When Na3IrB (P4/nmm) is calculated with r2SCAN meta-GGA, the principal plasma energy ratio ħω_p,mid/ħω_p,max is 1, the solar-weighted absorptance of a planar surface is 31 %, the light transmittance τv of a layer of thickness 10 nm under daylight illumination is 73 %, the Q_LSP (−ε′/ε″) at 633 nm is 1.47, the power reflection coefficient at 633 nm is 65 % and the ΔR between polarizations at 633 nm is 19 points.
We ran r2SCAN meta-GGA on CuTa2 (I4/mmm) and found that its principal plasma energy ratio ħω_p,mid/ħω_p,max is 0.99, its solar-weighted absorptance of a planar surface is 39 %, its light transmittance τv of a layer of thickness 200 nm under daylight illumination is 0.00 %, its Q_LSP (−ε′/ε″) at 555 nm is 0.02, its power reflection coefficient at 555 nm is 54 % and its ΔR between polarizations at 555 nm is 4 points.
When CuIr2Ni2 (C2/m) is calculated with r2SCAN+rVV10, the principal plasma energy ratio ħω_p,mid/ħω_p,max is 0.97, the solar-weighted absorptance of a planar surface is 29 %, the light transmittance τv of a layer of thickness 10 nm under daylight illumination is 10 %, the Q_LSP (−ε′/ε″) at 633 nm is 0.27, the power reflection coefficient at 633 nm is 70 % and the ΔR between polarizations at 633 nm is 6 points.
When Al5Pb2Te2 (P4/m) is calculated with r2SCAN meta-GGA, the principal plasma energy ratio ħω_p,mid/ħω_p,max is 1, the solar-weighted absorptance of a planar surface is 30 %, the light transmittance τv of a layer of thickness 10 nm under daylight illumination is 9 %, the Q_LSP (−ε′/ε″) at 250 nm is 2.46, the power reflection coefficient at 250 nm is 77 % and the ΔR between polarizations at 250 nm is 6 points.